First-principles data

Task: estimate the r²SCAN+rVV10 result for amorphous Si77Y23 oxynitride with 17% N (remark: a learned potential made the glass).
Answer: cv (harmonic, 100 K) 0.223 J/(g K), cv (harmonic, 150 K) 0.349 J/(g K), cv (harmonic, 200 K) 0.455 J/(g K), cv (harmonic, 250 K) 0.543 J/(g K), cv (harmonic, 300 K) 0.615 J/(g K) and cv (harmonic, 400 K) 0.722 J/(g K)

Q: What does r2SCAN give for Ca2IrCu (Amm2)?
A: The real part ε1 of the complex permittivity for 633 nm light is -2.4 and the Im(ε) at 633 nm is 17.

Q: What does r²SCAN+SOC give for CuInS2 (R3m) (remark: The undoped crystal's own electrons and holes change the coefficient by 10 μV/K or more up to 10²⁰ per cm³ at 300 K, up to 10²⁰ at 600 K and up to 10²¹ at 900 K, and the second set's often at heavier doping and lower temperature too. Those values, of which some even have their sign reversed, hang on the overlap, and on giving electrons and holes the same relaxation time. r2SCAN can close a real gap. HSE06 gives these bands a gap of 0.02 eV)?
A: The intrinsic Saa(300 K) is -7 μV K⁻¹, the intrinsic Saa(600 K) is 12 μV K⁻¹, the intrinsic Saa(900 K) is 18 μV K⁻¹, the intrinsic Seebeck coefficient along the c axis at 300 K is -130 μV K⁻¹, the intrinsic Seebeck coefficient along the c axis at 600 K is -126 μV K⁻¹ and the intrinsic Seebeck coefficient along the c axis at 900 K is -121 μV K⁻¹.

Q: What does r2SCAN give for Ba2Au5Zn5 (Amm2)?
A: The density of states at the Fermi energy is 0.41 per eV per atom.

Q: What does r2SCAN give for Ni2Pt6Sn (C2/m)?
A: The magnetic moment per atom is 0.00 μB per atom.

Q: What does PET-MAD-S 1.6+D3(BJ) (machine-learned potential) give for KClF6 (R-3)?
A: The Hill shear modulus is 14.79 GPa, the Young's modulus (Voigt–Reuss–Hill average) is 36.45 GPa, the elastic stiffness c11 is 44.22 GPa, the elastic stiffness c12 is 12.95 GPa, the elastic stiffness c13 is 8.38 GPa and the elastic stiffness c33 is 57.12 GPa.

Q: What does r²SCAN+rVV10 give for C3H10CuO8 (P-1)?
A: The elastic shear modulus is 12.4 GPa, the Young's modulus is 32.6 GPa, the Poisson's ratio ν is 0.31, the volumetric mass density is 2.18 g cm⁻³, the bulk modulus (K) is 26.0 GPa and the elastic anisotropy index Aᵁ is 2.0.

Q: What does r2SCAN give for Er3Fe2Ge3 (Cmcm)?
A: The avg. Bader vol. (Er) is 16.7 Å³, the avg. Bader vol. (Fe) is 16.1 Å³ and the avg. Bader vol. (Ge) is 23.5 Å³.